Simulation summary

crystal	space group	theory	remark	result
FeTaO4	C2/m	r2SCAN meta-GGA	-	volume of the unit cell 307.9 Å³; number of atoms in the cell 24; volume per atom 12.83 Å³
SnGe4C	P3m1	SCAN	-	volume of the unit cell (Z = 1) 127.3 Å³
Mn2Zn6Ge	C2/m	r2SCAN meta-GGA	-	volume of the unit cell (18 atoms) 257.2 Å³; volume per atom 14.29 Å³
BiAl2AsO6	P-1	r2SCAN0	-	volume of the unit cell 274.6 Å³; number of atoms in the cell 20
Ca3MgPNI2	Pm	GGA-PBEsol	-	volume of the unit cell (8 atoms) 193.6 Å³
LiPtH3	Pm-3m	r2SCAN meta-GGA	-	volume of the unit cell 43.25 Å³; number of formula units Z 1
GaPOS3	P1	r2SCAN meta-GGA	-	volume of the unit cell (6 atoms) 126.0 Å³
ordered Sn0.5Si0.5O2	I4_1md	GGA-PBEsol	-	volume of the unit cell 240.9 Å³; number of atoms in the cell 24; volume per atom 10.04 Å³
Mn(OH)3	P3	r2SCAN+rVV10	-	volume of the unit cell (Z = 2) 103.0 Å³
Ce	P6_3/mmc	GGA-PBEsol	doubtful	volume of the unit cell (2 atoms) 47.76 Å³; volume per atom 23.88 Å³
Cu8Ga	I4/mmm	HSE06 hybrid DFT	-	volume of the unit cell 220.8 Å³; number of formula units Z 2
clathrate-I Si	-	r2SCAN meta-GGA	-	volume of the unit cell 1058 Å³; number of atoms in the cell 46
Sc5AgSe6S2	R3m	GGA-PBEsol	-	volume of the unit cell (hexagonal axes, Z = 3) 993.8 Å³
SrLaN2	C2/m	r2SCAN meta-GGA	-	volume of the unit cell (Z = 4) 317.8 Å³; volume per atom 19.86 Å³
TiNbAl	Imm2	GGA-PBEsol	-	volume of the unit cell 99.28 Å³; number of formula units Z 2
luzonite-type InGa3P4	P-43m	DFT-LDA	-	volume of the unit cell 169.2 Å³; number of formula units Z 1
CaPbGe	F-43m	GGA-PBE	-	volume of the unit cell (12 atoms) 372.3 Å³; volume per atom 31.02 Å³
GdBiI6	R-3	r2SCAN+rVV10	-	volume of the unit cell (hexagonal axes) 995.0 Å³; number of formula units Z 3
ordered In0.5Al0.25Ga0.25S	P1	PET-OMat-S (machine-learned potential)	-	volume of the unit cell (8 atoms) 214.5 Å³
BaVF6	R-3m	HSE06 hybrid DFT	-	volume of the unit cell (hexagonal axes) 343.5 Å³; number of atoms in the cell 24
C2H6Br5SeTa	Cmc2_1	r2SCAN+D3(BJ)	-	volume of the unit cell (60 atoms) 1189 Å³
MgCd3SeTe3	Pmm2	r2SCAN meta-GGA	-	volume of the unit cell 264.0 Å³; number of formula units Z 1
Si2O3Cl2	I2_13	r2SCAN meta-GGA	-	volume of the unit cell 623.6 Å³; number of formula units Z 4
CdMg2N2	P-3m1	PET-OMat-S (machine-learned potential)	-	volume of the unit cell (Z = 1) 65.23 Å³